DFT results

Calculations on LaIn2O4I [P4/mmm] with mBEEF yield an average electron effective mass of 0.17 m₀.
Calculations on Fe2NiIr [Pmmm] with r2SCAN yield an imaginary part of the interband dielectric function at 3 eV of 21 and an imaginary part of the interband dielectric function at 5 eV of 5.9.
Calculations on Pt2NiNb [#59] with r2SCAN yield an average interband ε₂ between 800 and 2500 nm of 34.
With SevenNet-l3i5 (machine-learned potential), we obtain for Cu2PtTi [#123] a G_H of 41.87 GPa, a Young's modulus E in the Hill approximation of 114.5 GPa, a C11 of 194.8 GPa, a C12 of 143.8 GPa, a C13 of 116.1 GPa and a C33 of 169.4 GPa.
With HSE06 + SOC, we obtain for the InxGa1−xAs (x = 0.125)–InxAl1−xP (x = 0.4375) heterointerface grown on In0.125Ga0.875As(001) an E_c(In0.4375Al0.5625P) - E_c(In0.125Ga0.875As) of 0.268 eV, an E_v(In0.125Ga0.875As) - E_v(In0.4375Al0.5625P) of 0.759 eV, a calculated E_g(In0.125Ga0.875As) of 1.05 eV and a calculated E_g(In0.4375Al0.5625P) of 2.08 eV.
Calculations on InAl5P3Bi3 [P3m1] with PBEsol yield a bulk modulus of 53 GPa.
Calculations on Al4SiGe3P4 [#8] with PET-MAD-S 1.6 (machine-learned potential) yield a mean atomic volume of 21 Å³ per atom.
Calculations on Mo on top of InAlP2 (110) with r2SCAN with HSE06 band edges (remark: this method failed a lab check: a barrier's change between two contacts on one III–V crystal; this method failed a lab check: a barrier's change between two nitrides or other such compounds on Si or Ge) yield an n-type Schottky barrier of 0.97 eV and a p-type Schottky barrier of 1.26 eV.
With r2SCAN, we obtain for CaFe4Sb12 [Im-3] a principal EFG component V_zz at the Ca site of 0.00 ×10²¹ V/m², a principal EFG component V_zz at the Fe site of 5.12 ×10²¹ V/m², a (V_xx − V_yy)/V_zz at the Fe site of 0.00, a principal EFG component V_zz at the Sb site of -18.0 ×10²¹ V/m², a (V_xx − V_yy)/V_zz at the Sb site of 0.42 and a modulus of the antimony nuclear quadrupole coupling e²Qq/h of 237 MHz.
With r2SCAN+U, we obtain for NiFeV4O12 [C2] an elastic constant C44 of 23.7 GPa, an elastic constant C55 of 33.7 GPa, an elastic constant C66 of 30.4 GPa, an elastic constant C15 of -1.6 GPa, an elastic constant C25 of -6.9 GPa and an elastic constant C35 of -0.7 GPa.
With r2SCAN, we obtain for Ag2GeF6 [#14] a highest infrared-active longitudinal optical mode frequency of 628 cm-1.
With r2SCAN+rVV10, we obtain for PbCs4S3 [#4] an average Bader volume of Cs of 39.9 Å³, an average Bader volume of Pb of 36.0 Å³ and an average Bader volume of S of 39.1 Å³.
Calculations on Al2Ru2Ce2C [#12] with HSEsol yield a DOS within ~0.2 eV of E_F of 0.459 states/eV per atom, a spin polarisation of the electronic states near the Fermi level of 0.96 % and a maximum local spin moment of 0.940 Bohr magnetons.
With r2SCAN, we obtain for Mn2Co4Zn3 [P-3m1] a magnetic moment of 1.3 μB/atom.
With r2SCAN+rVV10, we obtain for Pd2HfTaSe6 [Cm] a mean atomic volume of 23 Å³ per atom.
With r2SCAN+rVV10, we obtain for CdAgRb2Br5 [#36] an electron effective mass along a of 0.33 m₀, a m_e*[010] of 0.41 m₀ and a c-axis electron effective mass of 0.44 m₀.